{"formula": "TiNb4C5", "sg": "R-3m", "xc": "PET-OMat-S (machine-learned potential)", "remark": "without LO-TO splitting", "highest zone-center phonon [cm-1]": 628}
{"formula": "PdRh4Ta5", "sg": "P4/mmm", "xc": "DFT (r2SCAN)", "states at the Fermi level per eV per atom of its element (Ta 5d)": 0.91, "states at the Fermi level per eV per atom of its element (Rh 4d)": 0.38, "states at the Fermi level per eV per atom of its element (Pd 4d)": 0.28}
{"formula": "ScGdO2", "sg": "R-3m", "case": "at 8 GPa", "xc": "MACE-MPA-0 (machine-learned potential)", "remark": "without LO-TO splitting", "highest zone-center phonon [cm-1]": 614}
{"formula": "Ta3Nb7", "sg": "C2/m", "xc": "DFT (r2SCAN)", "elastic constant (C44) [GPa]": 46.3, "elastic constant (C55) [GPa]": 52.9, "elastic constant (C66) [GPa]": 42.9, "elastic constant (C15) [GPa]": 7.3, "elastic constant (C25) [GPa]": -11.9, "elastic constant (C35) [GPa]": 4.0}